{"formula": "tetragonal GeSiC", "sg": "I-4m2", "xc": "MACE-MPA-0 (machine-learned potential)", "remark": "doubtful: it relaxed to a cell whose proportions differ from the given one's by over 8%", "conventional cell volume [Å³]": 168.7, "number of atoms in the cell": 12, "volume per atom [Å³]": 14.06}
{"formula": "trigonal Ga2O3", "sg": "P3_121", "xc": "DFT (PBEsol)", "conventional cell volume (15 atoms) [Å³]": 199.5}
{"formula": "BaPbTi2O6", "sg": "Fm-3m", "xc": "DFT (PBE)", "conventional cell volume [Å³]": 512.6, "number of formula units Z": 4}
{"formula": "B2 NiAl", "xc": "DFT (PBE)", "conventional cell volume (Z = 1) [Å³]": 24.22}
{"formula": "rhombohedral LaYAl2O6", "sg": "R32", "xc": "DFT-LDA", "conventional cell volume (hexagonal axes) [Å³]": 305.6, "number of atoms in the cell": 30}
{"formula": "orthorhombic Sn2GeSiO8", "sg": "Cmm2", "xc": "DFT (PBE)", "conventional cell volume [Å³]": 258.7, "number of atoms in the cell": 24}
{"formula": "tetragonal HgZnS2", "sg": "I-42d", "xc": "r2SCAN meta-GGA", "conventional cell volume (16 atoms) [Å³]": 360.7}
{"formula": "orthorhombic Hf3ZrSe8", "sg": "Pmmm", "xc": "MACE-MPA-0 (machine-learned potential)", "remark": "doubtful: it relaxed to a cell whose proportions differ from the given one's by over 8%", "conventional cell volume [Å³]": 277.1, "number of formula units Z": 1}
{"formula": "rhombohedral W4Ni9", "sg": "R-3m", "xc": "PET-OMat-S (machine-learned potential)", "conventional cell volume (hexagonal axes) [Å³]": 476.1, "number of formula units Z": 3}
{"formula": "rhombohedral Sr4GeSn", "sg": "R-3m", "xc": "DFT-LDA", "conventional cell volume (hexagonal axes) [Å³]": 671.4, "number of formula units Z": 3}
{"formula": "Rb2ZrTe3", "sg": "P21/c", "xc": "r2SCAN meta-GGA", "conventional cell volume (Z = 4) [Å³]": 955.0, "volume per atom [Å³]": 39.79}
{"formula": "rhombohedral InBP2", "sg": "R3m", "xc": "DFT-LDA", "conventional cell volume (hexagonal axes) [Å³]": 208.8, "number of formula units Z": 3}